ordered Si0.5Ge0.5 (Imm2, no. 44) | PBEsol | cell volume: 255.1 Å³ | number of atoms in the cell: 12
CuInTe2 (Pmn21) | optB88-vdW | cell volume (Z = 2): 258.1 Å³